Calculations on Hf2Ta8CuC9N2 in R-3m with r2SCAN yield a unit cell volume (hexagonal axes, Z = 3) of 763.6 Å³.

With MACE-MPA-0 (machine-learned potential), we obtain for IrBa2O4 in #139 a unit cell volume of 223.6 Å³ and a number of atoms in the cell of 14.

Calculations on Cu2Si in #189 with PET-MAD-S 1.6 (machine-learned potential) yield a unit cell volume (9 atoms) of 107.8 Å³.

Calculations on HgZn2PbSe2Te2 in #8 with r2SCAN yield a unit cell volume of 478.5 Å³ and a number of formula units Z of 2.

With PET-OMAD-S (machine-learned potential), we obtain for vacancy-ordered double perovskite K2TiCl6 in Fm-3m a unit cell volume (36 atoms) of 921.0 Å³.

With HSE06, we obtain for InLi2 in #63 a unit cell volume (12 atoms) of 222.5 Å³.

With r2SCAN, we obtain for SnZnCuCrVMg in #8 a unit cell volume (Z = 8) of 766.1 Å³.

Calculations on TiNb4Mo5 in P4/mmm with PBEsol yield a unit cell volume of 161.0 Å³, a number of atoms in the cell of 10 and a volume per atom of 16.10 Å³.

Calculations on CsThCl3F2 in Pnma with r²SCAN+rVV10 yield a unit cell volume of 742.6 Å³ and a number of formula units Z of 4.

Calculations on HgZnSe2 in P63mc with Stillinger-Weber (force field) yield a unit cell volume of 202.2 Å³ and a number of atoms in the cell of 8.

Calculations on K2BrCl in #123 with PBE yield a unit cell volume of 123.2 Å³ and a number of atoms in the cell of 4.

With r²SCAN+D4, we obtain for HgTeF6 in #146 a unit cell volume (hexagonal axes) of 352.3 Å³, a number of formula units Z of 3 and a volume per atom of 14.68 Å³.